First-principles data

r²SCAN+SOC predicts that As8B2Ga5In [R3m, No. 160] has a unit cell volume (hexagonal axes, 48 atoms) of 1016 Å³.
MACE-MPA-0 (machine-learned potential) predicts that Pd2Pt3 [R-3m] has a unit cell volume (hexagonal axes, Z = 3) of 232.7 Å³.
RPBE predicts that Li8OTe3 [Pm-3m, No. 221] has a unit cell volume of 234.7 Å³ and a number of formula units Z of 1.
DFT-PBEsol gives Cr2SbTe [P-6m2, No. 187] a volume of the conventional unit cell of 80.43 Å³ and a number of formula units Z of 1.
DFT-r2SCAN predicts that Al17Fe7Ti6 [Fm-3m, No. 225] has a unit-cell volume (120 atoms) of 1697 Å³.
DFT-r2SCAN gives AsB4P3 [P-43m, No. 215] a conventional cell volume (Z = 1) of 97.20 Å³.
r²SCAN+D3 predicts that CsCu2I3 [Cmcm, No. 63] has a unit-cell volume of 820.8 Å³ and a number of atoms in the cell of 24.
DFT-PBEsol predicts that AgBr3Cl3Cs2In [Cmmm, No. 65] has a conventional cell volume (Z = 4) of 1237 Å³.